DFT results

WC [P63/mmc] / rSCAN / unit cell volume 41.83 Å³ / number of formula units Z 2 / volume per atom 10.46 Å³
CdHg2SeTe2 [P3m1, #156] / PET-MAD-S 1.6 (machine-learned potential) / unit cell volume (Z = 1) 200.8 Å³